Computed values

Q: What does HSE12s give for the LaScSe2(11-20) surface (space group R-3m) (11.9 Å thin film)?
A: The computed bandgap energy is 0.00 eV.